Calculated properties

At the MACE-MPA-0 (machine-learned potential) level, tetragonal UAsTe (P4/nmm) shows a conventional cell volume of 150.0 Å³ and a number of atoms in the cell of 6.

According to DFT (r2SCAN), orthorhombic SnSi<sub>3</sub>O<sub>8</sub> (Immm) has a conventional cell volume of 212.6 Å³, a number of atoms in the cell of 24 and a volume per atom of 8.860 Å³.

At the DFT (PBEsol) level, cubic HfZr<sub>3</sub>C<sub>4</sub> (Pm-3m) shows a conventional cell volume (8 atoms) of 100.8 Å³.

At the r2SCAN+rVV10 level, orthorhombic Sr<sub>2</sub>CdAs<sub>2</sub> (Cmc2<sub>1</sub>) shows a conventional cell volume (Z = 4) of 570.2 Å³ and a volume per atom of 28.51 Å³.

At the hybrid DFT (HSE06) level, AlB2-type MgB<sub>2</sub> (P6/mmm) shows a conventional cell volume (Z = 1) of 28.50 Å³.

According to TM, ZnB2GeO6 (R-3, no. 148) has a conventional cell volume (hexagonal axes, 30 atoms) of 264.5 Å³.

At the hybrid DFT (HSE06) level, trigonal Li<sub>8</sub>GeO<sub>6</sub> (P31m) shows a conventional cell volume of 135.6 Å³ and a number of atoms in the cell of 15.

At the PET-OMat-S (machine-learned potential) level, Si4C3Sn (R3m) shows a conventional cell volume (hexagonal axes) of 336.3 Å³ and a number of atoms in the cell of 24.